Computed values

rhombohedral KAuF6 (R-3m), holes in the valence band by HSE06 + SOC (remark: The holes are so heavy that they may hop rather than move in bands, which the calculation assumes) → Seebeck coefficient at 300 K (doping 1e+18 per cm³) 826 μV/K, Seebeck coefficient at 300 K (doping 1e+19 per cm³) 628 μV/K, Seebeck coefficient at 300 K (doping 1e+20 per cm³) 429 μV/K, Seebeck coefficient at 300 K (doping 1e+21 per cm³) 228 μV/K
trigonal Cs3As2Cl9 (P-3m1), electron carriers by r2SCAN + SOC → Seebeck coefficient at 300 K (doping 1e+18 per cm³) -599 μV/K, Seebeck coefficient at 300 K (doping 1e+19 per cm³) -402 μV/K, Seebeck coefficient at 300 K (doping 1e+20 per cm³) -210 μV/K, Seebeck coefficient at 300 K (doping 1e+21 per cm³) -56 μV/K
tetragonal Ba2ZnF6 (I4/mmm), holes in the valence band by r2SCAN + SOC → Seebeck coefficient at 300 K (doping 1e+18 per cm³) 803 μV/K, Seebeck coefficient at 300 K (doping 1e+19 per cm³) 604 μV/K, Seebeck coefficient at 300 K (doping 1e+20 per cm³) 406 μV/K, Seebeck coefficient at 300 K (doping 1e+21 per cm³) 205 μV/K
triclinic C10H16O10Zn (P-1), holes in the valence band by r2SCAN + SOC (remark: The holes are so heavy that they may hop rather than move in bands, which the calculation assumes) → Seebeck coefficient at 300 K (doping 1e+18 per cm³) 682 μV/K, Seebeck coefficient at 300 K (doping 1e+19 per cm³) 483 μV/K, Seebeck coefficient at 300 K (doping 1e+20 per cm³) 285 μV/K, Seebeck coefficient at 300 K (doping 1e+21 per cm³) 95 μV/K
orthorhombic ZnBeS2 (Pmc2_1), holes in the valence band by HSE06 + SOC → Seebeck coefficient at 300 K (doping 1e+18 per cm³) 475 μV/K, Seebeck coefficient at 300 K (doping 1e+19 per cm³) 281 μV/K, Seebeck coefficient at 300 K (doping 1e+20 per cm³) 115 μV/K, Seebeck coefficient at 300 K (doping 1e+21 per cm³) 48 μV/K
rhombohedral Ca3Si9B36C (R3m), electron carriers by r2SCAN + SOC → Seebeck coefficient at 300 K (doping 1e+18 per cm³) -484 μV/K, Seebeck coefficient at 300 K (doping 1e+19 per cm³) -287 μV/K, Seebeck coefficient at 300 K (doping 1e+20 per cm³) -108 μV/K, Seebeck coefficient at 300 K (doping 1e+21 per cm³) -26 μV/K
orthorhombic AgAlTeS (I2_12_12_1), holes in the valence band by r2SCAN + SOC → Seebeck coefficient at 300 K (doping 1e+18 per cm³) 455 μV/K, Seebeck coefficient at 300 K (doping 1e+19 per cm³) 265 μV/K, Seebeck coefficient at 300 K (doping 1e+20 per cm³) 132 μV/K, Seebeck coefficient at 300 K (doping 1e+21 per cm³) 90 μV/K
ScIrGe (Pnma), electrons by r2SCAN + SOC (remark: The undoped crystal's own electrons and holes change the coefficient by 10 μV/K or more up to 10²¹ per cm³ at 300 K, up to 10²¹ at 600 K and up to 10²¹ at 900 K, and the second set's often at heavier doping and lower temperature too. Those values hang on the overlap, and on giving electrons and holes the same relaxation time. HSE06 gives these bands no gap) → Seebeck coefficient at 300 K (doping 1e+18 per cm³) -3 μV/K, Seebeck coefficient at 300 K (doping 1e+19 per cm³) -3 μV/K, Seebeck coefficient at 300 K (doping 1e+20 per cm³) -4 μV/K, Seebeck coefficient at 300 K (doping 1e+21 per cm³) -8 μV/K
triclinic CaBi2B4O10 (P-1), holes in the valence band by r2SCAN + SOC → Seebeck coefficient at 300 K (doping 1e+18 per cm³) 705 μV/K, Seebeck coefficient at 300 K (doping 1e+19 per cm³) 507 μV/K, Seebeck coefficient at 300 K (doping 1e+20 per cm³) 309 μV/K, Seebeck coefficient at 300 K (doping 1e+21 per cm³) 109 μV/K
HgGeS (Pmmn), holes by r2SCAN + SOC (remark: The undoped crystal's own electrons and holes change the coefficient by 10 μV/K or more up to 10²⁰ per cm³ at 300 K, up to 10²⁰ at 600 K and up to 10²⁰ at 900 K, and the second set's often at heavier doping and lower temperature too. Those values, of which some even have their sign reversed, hang on the overlap, and on giving electrons and holes the same relaxation time. r2SCAN can close a real gap. HSE06 gives these bands no gap) → Seebeck coefficient at 300 K (doping 1e+18 per cm³) -7 μV/K, Seebeck coefficient at 300 K (doping 1e+19 per cm³) -7 μV/K, Seebeck coefficient at 300 K (doping 1e+20 per cm³) 1 μV/K, Seebeck coefficient at 300 K (doping 1e+21 per cm³) 20 μV/K
AgBiCr4O14 (I4), electrons by HSE06 + SOC (remark: The electrons are so heavy that they may hop rather than move in bands, which the calculation assumes) → Seebeck coefficient at 300 K (doping 1e+18 per cm³) -732 μV/K, Seebeck coefficient at 300 K (doping 1e+19 per cm³) -533 μV/K, Seebeck coefficient at 300 K (doping 1e+20 per cm³) -335 μV/K, Seebeck coefficient at 300 K (doping 1e+21 per cm³) -134 μV/K
monoclinic HgZnSe2 (Cm), holes in the valence band by r2SCAN + SOC (remark: The undoped crystal's own electrons and holes change the coefficient by 10 μV/K or more up to 10¹⁸ per cm³ at 600 K and up to 10¹⁹ at 900 K, and the second set's often at heavier doping and lower temperature too. Those values, of which some even have their sign reversed, hang on the gap, and on giving electrons and holes the same relaxation time. r2SCAN usually makes a gap too narrow. HSE06 gives these bands a gap of 0.84 eV) → Seebeck coefficient at 300 K (doping 1e+18 per cm³) 418 μV/K, Seebeck coefficient at 300 K (doping 1e+19 per cm³) 236 μV/K, Seebeck coefficient at 300 K (doping 1e+20 per cm³) 114 μV/K, Seebeck coefficient at 300 K (doping 1e+21 per cm³) 46 μV/K
hexagonal LuCuO2 (P6_3/mmc), holes in the valence band by HSE06 + SOC → Seebeck coefficient at 300 K (doping 1e+18 per cm³) 774 μV/K, Seebeck coefficient at 300 K (doping 1e+19 per cm³) 576 μV/K, Seebeck coefficient at 300 K (doping 1e+20 per cm³) 378 μV/K, Seebeck coefficient at 300 K (doping 1e+21 per cm³) 183 μV/K
cubic MgTiIrGa (F-43m), holes in the valence band by HSE06 + SOC → Seebeck coefficient at 300 K (doping 1e+18 per cm³) 582 μV/K, Seebeck coefficient at 300 K (doping 1e+19 per cm³) 385 μV/K, Seebeck coefficient at 300 K (doping 1e+20 per cm³) 198 μV/K, Seebeck coefficient at 300 K (doping 1e+21 per cm³) 85 μV/K
cubic LaBi (Fm-3m), electron carriers by r2SCAN + SOC (remark: The undoped crystal's own electrons and holes change the coefficient by 10 μV/K or more up to 10²⁰ per cm³ at 300 K, up to 10²¹ at 600 K and up to 10²¹ at 900 K, and the second set's often at heavier doping and lower temperature too. Those values hang on the overlap, and on giving electrons and holes the same relaxation time. r2SCAN can close a real gap. HSE06 gives these bands no gap) → Seebeck coefficient at 300 K (doping 1e+18 per cm³) -11 μV/K, Seebeck coefficient at 300 K (doping 1e+19 per cm³) -11 μV/K, Seebeck coefficient at 300 K (doping 1e+20 per cm³) -12 μV/K, Seebeck coefficient at 300 K (doping 1e+21 per cm³) -17 μV/K
trigonal MgGeSe2 (P-3m1), holes in the valence band by r2SCAN + SOC (remark: The undoped crystal's own electrons and holes change the coefficient by 10 μV/K or more up to 10¹⁸ per cm³ at 900 K, and the second set's often at heavier doping and lower temperature too. Those values hang on the gap, and on giving electrons and holes the same relaxation time. r2SCAN usually makes a gap too narrow. HSE06 gives these bands a gap of 1.33 eV) → Seebeck coefficient at 300 K (doping 1e+18 per cm³) 555 μV/K, Seebeck coefficient at 300 K (doping 1e+19 per cm³) 358 μV/K, Seebeck coefficient at 300 K (doping 1e+20 per cm³) 177 μV/K, Seebeck coefficient at 300 K (doping 1e+21 per cm³) 42 μV/K
Ca5Ga2Sb6 (Pbam), electrons by r2SCAN + SOC (remark: The undoped crystal's own electrons and holes change the coefficient by 10 μV/K or more up to 10¹⁹ per cm³ at 300 K, up to 10²⁰ at 600 K and up to 10²⁰ at 900 K, and the second set's often at heavier doping and lower temperature too. Those values hang on the gap, and on giving electrons and holes the same relaxation time. r2SCAN usually makes a gap too narrow. HSE06 gives these bands a gap of 0.30 eV) → Seebeck coefficient at 300 K (doping 1e+18 per cm³) -85 μV/K, Seebeck coefficient at 300 K (doping 1e+19 per cm³) -224 μV/K, Seebeck coefficient at 300 K (doping 1e+20 per cm³) -102 μV/K, Seebeck coefficient at 300 K (doping 1e+21 per cm³) -3 μV/K
RbAl(SO4)2 (P-3m1), electrons by HSE06 + SOC → Seebeck coefficient at 300 K (doping 1e+18 per cm³) -408 μV/K, Seebeck coefficient at 300 K (doping 1e+19 per cm³) -217 μV/K, Seebeck coefficient at 300 K (doping 1e+20 per cm³) -71 μV/K
cubic Ba2LaAuO6 (Fm-3m), electron carriers by r2SCAN + SOC → Seebeck coefficient at 300 K (doping 1e+18 per cm³) -628 μV/K, Seebeck coefficient at 300 K (doping 1e+19 per cm³) -430 μV/K, Seebeck coefficient at 300 K (doping 1e+20 per cm³) -232 μV/K, Seebeck coefficient at 300 K (doping 1e+21 per cm³) -54 μV/K
monoclinic CaNb2O6 (C2/m), holes in the valence band by HSE06 + SOC → Seebeck coefficient at 300 K (doping 1e+18 per cm³) 641 μV/K, Seebeck coefficient at 300 K (doping 1e+19 per cm³) 443 μV/K, Seebeck coefficient at 300 K (doping 1e+20 per cm³) 251 μV/K, Seebeck coefficient at 300 K (doping 1e+21 per cm³) 105 μV/K
tetragonal Ga2TeSe2 (I4_1md), holes in the valence band by HSE06 + SOC → Seebeck coefficient at 300 K (doping 1e+18 per cm³) 415 μV/K, Seebeck coefficient at 300 K (doping 1e+19 per cm³) 227 μV/K, Seebeck coefficient at 300 K (doping 1e+20 per cm³) 96 μV/K, Seebeck coefficient at 300 K (doping 1e+21 per cm³) 57 μV/K
monoclinic BaAgBiTe3 (P2_1/m), electron carriers by r2SCAN + SOC (remark: The undoped crystal's own electrons and holes change the coefficient by 10 μV/K or more up to 10¹⁹ per cm³ at 600 K and up to 10²⁰ at 900 K, and the second set's often at heavier doping and lower temperature too. Those values hang on the gap, and on giving electrons and holes the same relaxation time. r2SCAN usually makes a gap too narrow. HSE06 gives these bands a gap of 0.54 eV) → Seebeck coefficient at 300 K (doping 1e+18 per cm³) -433 μV/K, Seebeck coefficient at 300 K (doping 1e+19 per cm³) -242 μV/K, Seebeck coefficient at 300 K (doping 1e+20 per cm³) -66 μV/K
orthorhombic LaTiAsO2 (Cmcm), electron carriers by HSE06 + SOC → Seebeck coefficient at 300 K (doping 1e+18 per cm³) -95 μV/K, Seebeck coefficient at 300 K (doping 1e+19 per cm³) -156 μV/K, Seebeck coefficient at 300 K (doping 1e+20 per cm³) -68 μV/K, Seebeck coefficient at 300 K (doping 1e+21 per cm³) -15 μV/K
Ba3V2Se8 (R-3m), holes by r2SCAN + SOC (remark: The undoped crystal's own electrons and holes change the coefficient by 10 μV/K or more up to 10¹⁸ per cm³ at 900 K, and the second set's often at heavier doping and lower temperature too. Those values hang on the gap, and on giving electrons and holes the same relaxation time. r2SCAN usually makes a gap too narrow. HSE06 gives these bands a gap of 1.50 eV) → Seebeck coefficient at 300 K (doping 1e+18 per cm³) 486 μV/K, Seebeck coefficient at 300 K (doping 1e+19 per cm³) 288 μV/K, Seebeck coefficient at 300 K (doping 1e+20 per cm³) 99 μV/K, Seebeck coefficient at 300 K (doping 1e+21 per cm³) 54 μV/K
ullmannite-type BiIrTe, electron carriers by HSE06 + SOC → Seebeck coefficient at 300 K (doping 1e+18 per cm³) -586 μV/K, Seebeck coefficient at 300 K (doping 1e+19 per cm³) -391 μV/K, Seebeck coefficient at 300 K (doping 1e+20 per cm³) -213 μV/K, Seebeck coefficient at 300 K (doping 1e+21 per cm³) -74 μV/K
orthorhombic Y2S3 (Pnma), electron carriers by r2SCAN + SOC (remark: The undoped crystal's own electrons and holes change the coefficient by 10 μV/K or more up to 10¹⁸ per cm³ at 900 K, and the second set's often at heavier doping and lower temperature too. Those values hang on the gap, and on giving electrons and holes the same relaxation time. r2SCAN usually makes a gap too narrow. HSE06 gives these bands a gap of 1.44 eV) → Seebeck coefficient at 300 K (doping 1e+18 per cm³) -399 μV/K, Seebeck coefficient at 300 K (doping 1e+19 per cm³) -209 μV/K, Seebeck coefficient at 300 K (doping 1e+20 per cm³) -67 μV/K
hexagonal YAuSn (P6_3mc), electron carriers by r2SCAN + SOC (remark: The undoped crystal's own electrons and holes change the coefficient by 10 μV/K or more up to 10²¹ per cm³ at 300 K, up to 10²¹ at 600 K and up to 10²¹ at 900 K, and the second set's often at heavier doping and lower temperature too. Those values hang on the overlap, and on giving electrons and holes the same relaxation time. r2SCAN can close a real gap. HSE06 gives these bands no gap) → Seebeck coefficient at 300 K (doping 1e+18 per cm³) -17 μV/K, Seebeck coefficient at 300 K (doping 1e+19 per cm³) -18 μV/K, Seebeck coefficient at 300 K (doping 1e+20 per cm³) -21 μV/K, Seebeck coefficient at 300 K (doping 1e+21 per cm³) -33 μV/K
wurtzite CdO, electron carriers by r2SCAN + SOC (remark: The undoped crystal's own electrons and holes change the coefficient by 10 μV/K or more up to 10¹⁸ per cm³ at 600 K and up to 10¹⁹ at 900 K, and the second set's often at heavier doping and lower temperature too. Those values hang on the gap, and on giving electrons and holes the same relaxation time. r2SCAN usually makes a gap too narrow. HSE06 gives these bands a gap of 1.10 eV) → Seebeck coefficient at 300 K (doping 1e+18 per cm³) -159 μV/K, Seebeck coefficient at 300 K (doping 1e+19 per cm³) -61 μV/K
monoclinic Ba2Sr(BO3)2 (C2/m), electron carriers by HSE06 + SOC → Seebeck coefficient at 300 K (doping 1e+18 per cm³) -438 μV/K, Seebeck coefficient at 300 K (doping 1e+19 per cm³) -245 μV/K, Seebeck coefficient at 300 K (doping 1e+20 per cm³) -88 μV/K, Seebeck coefficient at 300 K (doping 1e+21 per cm³) -22 μV/K
MgTi2O2(PO4)2 (P21/c), holes by r2SCAN + SOC → Seebeck coefficient at 300 K (doping 1e+18 per cm³) 731 μV/K, Seebeck coefficient at 300 K (doping 1e+19 per cm³) 533 μV/K, Seebeck coefficient at 300 K (doping 1e+20 per cm³) 337 μV/K, Seebeck coefficient at 300 K (doping 1e+21 per cm³) 156 μV/K
LaTe3 (Cmcm), holes by r2SCAN + SOC (remark: The undoped crystal's own electrons and holes change the coefficient by 10 μV/K or more up to 10²¹ per cm³ at 300 K, up to 10²¹ at 600 K and up to 10²¹ at 900 K, and the second set's often at heavier doping and lower temperature too. Those values, of which some even have their sign reversed, hang on the overlap, and on giving electrons and holes the same relaxation time. r2SCAN can close a real gap. HSE06 gives these bands no gap) → Seebeck coefficient at 300 K (doping 1e+18 per cm³) -2 μV/K, Seebeck coefficient at 300 K (doping 1e+19 per cm³) -2 μV/K, Seebeck coefficient at 300 K (doping 1e+20 per cm³) -2 μV/K, Seebeck coefficient at 300 K (doping 1e+21 per cm³) -3 μV/K
rhombohedral CsTmS2 (R-3m), holes in the valence band by DFT-HSE06 → Seebeck coefficient at 300 K (doping 1e+18 per cm³) 569 μV/K, Seebeck coefficient at 300 K (doping 1e+19 per cm³) 372 μV/K, Seebeck coefficient at 300 K (doping 1e+20 per cm³) 186 μV/K, Seebeck coefficient at 300 K (doping 1e+21 per cm³) 60 μV/K